Computed values

ZnRh₅Fe₄ (P4/mmm) by PBEsol => unit cell volume 130.6 Å³, number of formula units Z 1
La2PtSi3 (C2) by HSEsol => unit cell volume 253.7 Å³, number of atoms in the cell 12
Pb₂NH (P-3m1) by rVV10 => unit cell volume (4 atoms) 73.68 Å³
UCaSi₄ (Cm) by SevenNet-0 (machine-learned potential) (remark: not the ground state) => unit cell volume 920.8 Å³, number of atoms in the cell 48
ordered Zr₀.₅Ti₀.₅O₂ (Cmmm) by PBEsol => unit cell volume (12 atoms) 138.4 Å³
HgPdZrMg (F-43m) by r2SCAN => unit cell volume 302.2 Å³, number of formula units Z 4
As₄Se₂S (R-3m) by r2SCAN+D4 => unit cell volume (hexagonal axes, Z = 3) 478.0 Å³
body-centered tetragonal indium by LDA => unit cell volume (2 atoms) 49.31 Å³, volume per atom 24.65 Å³
skutterudite Os₄CeP₁₂ by PBEsol => unit cell volume (34 atoms) 520.9 Å³
CoSn2 (I4/mcm) by PBEsol => unit cell volume (12 atoms) 212.8 Å³
Cd₄O₂TeSe (I-4) by PBEsol => unit cell volume (16 atoms) 358.3 Å³
Cu2GaTeSe2 (Cc) by r2SCAN => unit cell volume 549.6 Å³, number of atoms in the cell 24